Computed values

r2SCAN+rVV10 predicts that Na3Nd2SmTe6 (space group C2/m) (remark: 4f levels left out) has a calculated band gap of 1.37 eV.

r2SCAN gives Ruddlesden-Popper Ca4Ti3O10 a bulk-to-shear modulus ratio of 1.89, a longitudinal sound velocity v_L of 8.53 km s⁻¹, a S-wave velocity V_S of 4.75 km s⁻¹, an average sound speed v_avg of 5.29 km s⁻¹, a characteristic Debye temperature Θ of 694 K and a glass limit of κ_lat of 1.9 W/m-K.